Computed values

r2SCAN gives Zr4MoPt (F-43m) a second-order elastic constant C11 of 192 GPa, a second-order elastic constant C12 of 103 GPa and a second-order elastic constant C44 of 34.9 GPa. r2SCAN gives LiEu₂Ge₃ (Pnnm) a second-order elastic constant C44 of 26.8 GPa, a second-order elastic constant C55 of 49.8 GPa and a second-order elastic constant C66 of 24.7 GPa. r2SCAN+rVV10 gives Cd₂ZnSe₂S (Cmc2₁) a second-order elastic constant C11 of 89.3 GPa, a second-order elastic constant C12 of 52.6 GPa, a second-order elastic constant C13 of 43.2 GPa, a second-order elastic constant C22 of 88.3 GPa, a second-order elastic constant C23 of 43.0 GPa and a second-order elastic constant C33 of 98.7 GPa. r2SCAN+U gives K2Co(SO4)2·6H2O (P21/c) a second-order elastic constant C11 of 39.6 GPa, a second-order elastic constant C12 of 21.9 GPa, a second-order elastic constant C13 of 21.8 GPa, a second-order elastic constant C22 of 45.0 GPa, a second-order elastic constant C23 of 16.8 GPa and a second-order elastic constant C33 of 46.3 GPa. r2SCAN gives Rb₂CuV₂O₄(PO₄)₂ (P2₁/c) a second-order elastic constant C46 of 1.1 GPa. PBEsol+U predicts that Pd2OF3 (Pm) has a second-order elastic constant C11 of 95.2 GPa, a second-order elastic constant C12 of 58.9 GPa, a second-order elastic constant C13 of 76.3 GPa, a second-order elastic constant C22 of 158 GPa, a second-order elastic constant C23 of 67.7 GPa and a second-order elastic constant C33 of 104 GPa. r2SCAN predicts that ScRuCuZn (Pmmm) has a second-order elastic constant C44 of 83.3 GPa, a second-order elastic constant C55 of 97.2 GPa and a second-order elastic constant C66 of 67.2 GPa. r2SCAN predicts that Y2Cu2Al3 (C2/m) has a second-order elastic constant C44 of 85.3 GPa, a second-order elastic constant C55 of 39.5 GPa, a second-order elastic constant C66 of 63.0 GPa, a second-order elastic constant C15 of 11.1 GPa, a second-order elastic constant C25 of -15.7 GPa and a second-order elastic constant C35 of 12.4 GPa. r2SCAN predicts that La₂YMg₃ (P4/mmm) has a second-order elastic constant C11 of 47.1 GPa, a second-order elastic constant C12 of 31.7 GPa, a second-order elastic constant C13 of 31.0 GPa, a second-order elastic constant C33 of 48.1 GPa, a second-order elastic constant C44 of 37.3 GPa and a second-order elastic constant C66 of 40.2 GPa. r2SCAN+rVV10 predicts that C₆H₆N₄S₄ (C2/c) has a second-order elastic constant C46 of -0.1 GPa. r2SCAN+rVV10 gives LaSnTe₃ (C2/m) a second-order elastic constant C11 of 51.5 GPa, a second-order elastic constant C12 of 24.8 GPa, a second-order elastic constant C13 of 21.4 GPa, a second-order elastic constant C22 of 44.7 GPa, a second-order elastic constant C23 of 25.0 GPa and a second-order elastic constant C33 of 76.4 GPa. r2SCAN predicts that Sr4Ru2O9 (P321) has a second-order elastic constant C11 of 170 GPa, a second-order elastic constant C12 of 69.4 GPa, a second-order elastic constant C13 of 63.4 GPa, a second-order elastic constant C33 of 131 GPa, a second-order elastic constant C44 of 50.0 GPa and a second-order elastic constant C14 of 0.0 GPa.